r2SCAN shifted to the HSE06 gap+SOC predicts that ordered W₀.₂₅Mo₀.₇₅TeSe [#156] has a refractive index at 589 nm (E ⊥ c) of 4.81 and a n (E ∥ c, λ = 589 nm) of 3.73.

r2SCAN with HSE06 band edges gives a Mg_Ga center in 2H-gallium(III) phosphide an acceptor ionization energy (0/−) of 0.06 eV and an E_CBM - E(0/−) of 2.11 eV. In experiments on GaP (F-43m), the defect level above the valence band is 60 meV (for Mg, acceptor, Ga site). In experiments on GaP (zincblende, F-43m), the defect level above the valence band is 0.0599 eV (for Mg, acceptor, Ga site).

GFN1-xTB (tight binding) gives Pt1 S8 Sn1 Ti2 [#156] (biaxially strained by -1.6% in the (0001) plane) (remark: doubtful: it relaxed to a cell whose proportions differ from the given one's by over 8%) a mean atomic volume of 17 A^3/atom.

r2SCAN meta-GGA gives Cu3 Hf5 [#123] a logarithmic volume derivative of the magnetic moment of -2.21 and a B of 127 GPa.